* Mg8Si3Ge [Pm-3m]: PBE cell volume 258.8 Å³, number of atoms in the cell 12
* intermetallic TiIr2Al [#225]: MACE-MPA-0 (machine-learned potential) cell volume V 229.0 Å³, number of atoms in the cell 16
* intermetallic BaLa2Pt3Sn3 [#155]: HSE06 volume of the unit cell (hexagonal axes, Z = 3) 706.7 Å³
* LiLa2CuO2Te2 [#115]: r²SCAN+D4 unit cell volume 165.2 Å³, number of formula units Z 1
* Sc2ZrZnCu2Al3 [Amm2]: r²SCAN+SOC unit cell volume 304.3 Å³, number of atoms in the cell 18
* intermetallic NbMo2Ru9 [#164]: PBEsol cell volume (12 atoms) 167.7 Å³
* Mn2AsP [#51]: r2SCAN volume of the unit cell 129.0 Å³, number of atoms in the cell 8, volume per atom 16.12 Å³
* chalcopyrite BeSiAs2: HSE06 volume of the conventional unit cell 301.8 Å³, number of formula units Z 4
* GeZrSi2O8 [#119]: PBE conventional cell volume 252.4 Å³, number of formula units Z 2, volume per atom 10.52 Å³
* LiBeB3N4 [#8]: r²SCANh volume of the conventional unit cell (Z = 2) 174.1 Å³
* CuRhAl12 [R-3]: r2SCAN cell volume V (hexagonal axes) 634.8 Å³, number of atoms in the cell 42
* 24R-SiC [R3m]: PET-OMAD-S+D3(BJ) (machine-learned potential) unit cell volume (hexagonal axes, Z = 24) 487.9 Å³